hexagonal Sc3Ni2Zn3 (space group P-62m, #189) by r2SCAN -> cell volume V 131.7 Å³, number of atoms in the cell 8
orthorhombic Ga4P3As (space group Amm2, #38) by GFN1-xTB (tight binding) -> volume of the unit cell 365.3 Å³, number of atoms in the cell 16
tetragonal Ag2BaNb2O7 (space group I4/mmm, #139) by LDA -> conventional cell volume (Z = 2) 329.2 Å³, volume per atom 13.72 Å³
orthorhombic BiInS2Te (space group Imm2, #44) by PBE -> unit cell volume 784.9 Å³, number of formula units Z 4
monoclinic Au2SiS4 (space group P2/c, #13) by r²SCAN+rVV10 -> conventional cell volume (Z = 2) 338.0 Å³, volume per atom 24.14 Å³
Al2Ga4Te3S3 (space group Cm) by SCAN+rVV10 -> cell volume 614.0 Å³, number of formula units Z 2
tetragonal ZrIr2Zn (space group P4/mmm, #123) by BLYP -> unit cell volume (4 atoms) 66.72 Å³
rock-salt VN (space group Fm-3m, #225) by PBE -> conventional cell volume (8 atoms) 69.72 Å³